Simulation summary

When Pd₃TeS₃Se₂ (space group No. 156) (lattice parameters set to Pt₃TeS₃Se₂ values) is calculated with r2SCAN+D3(BJ), the density of states within about 0.2 eV of the Fermi level is 0.319 states/eV per atom.
When rocksalt zirconium(IV) carbide (space group No. 225) ((110) in-plane biaxial strain of +3%) is calculated with DFT (LDA), the density of states within about 0.2 eV of the Fermi level is 0.156 states/eV per atom, the mean Fermi velocity is 5.465 10⁵ m/s, the energy relative to the unstrained cell is 35.72 meV/atom and the mean in-plane stress, positive in tension is 14.49 GPa.
When beta-molybdenum digermanide (uniaxially strained by +0.8% along [001]) is calculated with DFT-PBEsol, the density of states within about 0.2 eV of the Fermi level is 0.255 states/eV per atom, the mean Fermi velocity is 3.963 10⁵ m/s, the energy relative to the unstrained cell is 0.946 meV/atom and the uniaxial stress, positive in tension is 2.487 GPa.
We ran AM05 on TaNbN2 (space group Imm2) (+2.4% biaxial strain in the (001) plane) and found that its density of states within about 0.2 eV of the Fermi level is 0.054 states/eV per atom.
When Hf₂ZrCo₃ (space group No. 123) is calculated with vdW-DF-cx, the density of states within about 0.2 eV of the Fermi level is 1.084 states/eV per atom, the spin polarisation near the Fermi level is -14.09 % and the largest spin moment on one atom is 0.452 μB.
When ZrNi₂Ge (space group No. 194) is calculated with DFT-PBEsol, the density of states within about 0.2 eV of the Fermi level is 0.700 states/eV per atom, the shear modulus (Hill average) is 84.72 GPa, the Young's modulus (Hill average) is 219.7 GPa, the elastic constant C11 is 305.9 GPa, the elastic constant C12 is 145.9 GPa and the elastic constant C13 is 108.0 GPa.
When a thin film exposing the (100) face of HfNbPd (approximately 8 Å thick, indexed in the unit cell of the ordered structure) is calculated with DFT-r2SCAN, the density of states within about 0.2 eV of the Fermi level is 0.800 states/eV per atom.
We ran GAM on RbNaIn₂Si₂ (space group No. 99) and found that its density of states within about 0.2 eV of the Fermi level is 0.158 states/eV per atom.
When AgCu₃Zn₄ (space group No. 123) (uniaxially strained by -0.75% along [001]) is calculated with DFT-PBEsol, the density of states within about 0.2 eV of the Fermi level is 0.242 states/eV per atom.
When TaNbWMo (space group No. 216) (uniaxially strained by +2.25% along [001]) is calculated with HISS, the density of states within about 0.2 eV of the Fermi level is 0.626 states/eV per atom, the mean Fermi velocity is 7.571 10⁵ m/s, the energy relative to the unstrained cell is 3.977 meV/atom and the uniaxial stress, positive in tension is 4.559 GPa.
We ran TM on YGa3 (space group Pm-3m) and found that its density of states within about 0.2 eV of the Fermi level is 0.412 states/eV per atom and its mean Fermi velocity is 7.316 10⁵ m/s.
When Sc₃Ta₂NbC₆(010) surface (space group No. 12) (14.3 Å slab) is calculated with MS-PBEl, the density of states within about 0.2 eV of the Fermi level is 0.229 states/eV per atom.
When Hf₂TiCN₂ (space group No. 139) (lattice parameters set to Hf₂ZrCN₂ values) is calculated with DFT (LDA), the density of states within about 0.2 eV of the Fermi level is 0.304 states/eV per atom.
We ran SOGGA on NbNi2 (space group Immm) and found that its density of states within about 0.2 eV of the Fermi level is 0.722 states/eV per atom, its mean Fermi velocity is 3.973 10⁵ m/s, its shear modulus (Hill average) is 71.65 GPa, its Young's modulus (Hill average) is 194.3 GPa, its Poisson's ratio (Hill average) is 0.356 and its longitudinal speed of sound in a polycrystal is 5.860 km/s.
When ScGe₂ (scandium digermanide) (space group No. 63) ((001) in-plane biaxial strain of +1%) is calculated with AM05, the density of states within about 0.2 eV of the Fermi level is 0.427 states/eV per atom.
We ran mBEEF on Ru₃NiAl₄ (space group No. 65) (ε = +1.6% along [001], all other strain components zero) and found that its density of states within about 0.2 eV of the Fermi level is 0.453 states/eV per atom.